We ran r²SCAN on recoil-free γ-ray resonance absorption by osmium-189 in GdCoOsSi2 (I-4m2, no. 119) and found that its osmium isomer shift δIS (rel. to Ir-189 source) is -0.28 mm/s.

We ran r²SCAN on recoil-free γ-ray resonance absorption by osmium-189 in manganese hexacyanoosmate(II) (P-31m, no. 162) and found that its osmium isomer shift δIS (rel. to Ir-189 source) is -0.16 mm/s.

When recoil-free γ-ray resonance absorption by osmium-189 in Fr3OsF7 (P4/mbm, no. 127) is calculated with r²SCAN, the osmium isomer shift δIS (rel. to Ir-189 source) is 1.48 mm/s.

We ran r2SCAN+rVV10 on the 189Os Mössbauer spectrum of K2OsCOBr5 (Pnma) and found that its osmium isomer shift δIS (rel. to Ir-189 source) is 0.62 mm/s.